DFT results

CoFeYB$_2$(101) (space group I-4m2, no. 119), outermost layer B, subsurface Co by DFT (r2SCAN) → vacuum work function 4.79 eV
WTa$_3$(100) (space group P4/mmm, no. 123), outermost layer 2 Ta, subsurface TaW by DFT (r2SCAN) → vacuum work function 4.86 eV